Calculated properties

amorphous HfO2 with a largely disordered HfOs metal gate was studied in r2SCAN with HSE06 band edges (remark: a learned potential made the glass; doubtful), where its hole injection barrier equals 4.065 eV. Within PET-OMAD, anharmonic (SCPH), static frequency at 300 K, on a structure that the potential relaxed and DFT didn't, Ga2Al4O9 (C2/m) (temperature: 300) is found to have a static frequency of the lowest Γ-point optical phonon at 300 K from SCPH with a machine-learned potential of 126 cm^-1.